Simulation summary

[r²SCAN] Pt3Y2Ge (space group #166): energy above hull = 107 meV/atom, cohesive energy = 5.98 eV/atom, states at Fermi level = 0.33 per eV per atom, unenhanced Sommerfeld coefficient = 4.74 mJ/(mol K²), density = 12.53 g/cm³, formation energy with spin-orbit coupling = -1.102 eV/atom